Computed values

crystal	space group	system	expt.	method	remark	result
AuNbS2	P-6m2	(10-10) face, terminated by AuS2 over Nb and, on the other side, terminated by Nb over AuS2	-	r²SCAN	-	mean surface energy γ 1.15 J/m2; mean surface stress (fxx + fyy)/2 (tension positive) 0.4 N/m
ZrHfMo	P3m1	-	-	HSE06	-	ΔHf 0.09 eV atom⁻¹
rock-salt CaO	Fm-3m	+1.5% shear strain between [110] and [001]	-	r²SCAN	-	lowest optical-branch frequency at the BZ center (negative for an imaginary mode) 290.7 1/cm
Zr2PdAl3	P63/mmc	-	-	r²SCAN	-	ΔHf -0.75 eV atom⁻¹
InAs3O9	Cc	-	-	r²SCAN	-	density-of-states mass of conduction electrons 0.48 m0; CB effective density of states at 300 K 8.3e+18 cm^-3; energy offset of the second conduction band from the first 1.73 eV; hole effective mass 4.2 m0; hole DOS mass mdh 4.0 m0; Nv at 300 K 2e+20 cm^-3
FeZn2Ag	P4/mmm	-	-	PBEsol	-	lowest optical-branch frequency at the BZ center (negative for an imaginary mode) 83.63 1/cm
Ba2TlPCl2	P-6m2	-2.25% uniaxial deformation along [1-100]	-	MACE-MPA-0 (machine-learned potential)	-	total energy per atom referenced to zero strain 1.156 meV atom⁻¹; uniaxial tensile stress (negative in compression) -0.543 GPa
LaPdO3	R-3c	-	-	r²SCAN	-	magnetic moment 0.05 μB/atom
Ba4CaCu2O6(CO3)	Amm2	-	-	r²SCAN	-	largest linear electro-optic coefficient 0.97 pm/V; largest product of the cubed refractive index and the Pockels coefficient 7.24 pm/V; maximum electro-optic figure of merit n³r/ε (ε along the field) 0.52 pm/V
WCo5	Cmmm	-	-	r²SCAN	-	magnetic moment 0.94 μB/atom
Ba2PdO3	Immm	-	-	r²SCAN	-	hull distance 0.0 meV atom⁻¹; atomisation energy per atom 4.98 eV atom⁻¹; ρ 6.78 g/cc
SrMg2Zn2Ga2	R-3m	-	-	r²SCAN	metallic, and in good metals electrons carry most of the heat	electronic thermal conductivity from the Wiedemann–Franz law at 300 K 43 W m⁻¹ K⁻¹; Pugh's ratio B/G 1.22; longitudinal sound velocity 4.87 km/s; shear-wave speed cs 3.05 km/s; average sound speed v_avg 3.35 km/s; ΘD 361 K; glass limit of κ_lat 0.80 W m⁻¹ K⁻¹
Fe4Ni	C2/m	-	Fe0.8Ni0.2 (alloy, ε (hcp), P63/mmc): bulk modulus = 171.8 GPa (high-pressure phase, extrapolated to zero pressure, diamond-anvil XRD)	PBEsol	-	bulk modulus B0 211 GPa
Al5P2AsBi2	C2	-	-	LDA	-	directionally averaged hole effective mass (harmonic mean) 0.249 m0
C2/c BiVO4(110) covered by Cmc21 K2Se3(110)	-	-	-	r²SCAN+rVV10 with HSE06 band edges	-	valence-band offset (K2Se3 minus BiVO4) 1.48 eV; conduction-band offset (K2Se3 minus BiVO4) -0.179 eV
β-Mg2P2O7	C2/m	-	-	LC-ωPBE	-	calculated smallest direct gap 13.61 eV; median photon energy hν for optical transitions 21.45 eV
KCl	-	-	band gap = 8.5 eV (NaCl type)	HSE06@PBE	-	calculated Eg 6.55 eV
Ba2Zn5Sn3	Ibam	-	-	r²SCAN	-	DOS at EF with SOC 0.33 per eV per atom
BeZn4Te5	R3m	-	-	r²SCAN	-	lowest optical-branch frequency at the BZ center (negative for an imaginary mode) 32.67 1/cm; directionally averaged lattice thermal conductivity κL at 300 K 16.14 W m⁻¹ K⁻¹; κL perpendicular to c at 300 K 17.16 W m⁻¹ K⁻¹; mean κ_lat of the monoisotopic crystal at T = 300 K 16.80 W m⁻¹ K⁻¹
Ti5Ni6Zn	Immm	-	-	r²SCAN	-	reflectance (λ = 450 nm) 51 %; reflectance (λ = 550 nm) 45 %; reflectance (λ = 633 nm) 42 %; reflectance (λ = 650 nm) 42 %
CsCl-type HfPd	-	-	-	r²SCAN	-	real part of the dielectric constant at a wavelength of 633 nm -8.9; ε″(633 nm) 8.8
orthorhombic GeS2	Fdd2	S interstitial (S_i)	-	r²SCAN+rVV10 with HSE06 band edges	further charges may be stable; From another starting structure this defect rearranged the whole cell, so a lower form exists, its energies are upper limits, and its levels may be wrong	N_unpaired (q = +2) 0.00; N_unpaired (q = +1) 1; N_unpaired (q = 0) 0.00
Mg3Al2O6	R3m	-	-	r²SCAN	-	calculated smallest direct gap 4.539 eV
Li4TiSnO6	C2	-	-	r²SCAN	-	effective hole mass along a direction tilted 10° from the normal to the a–b plane 1.4 m0; effective mass of holes at 10° to the a-axis 3.6 m0; hole effective mass along [010] 11 m0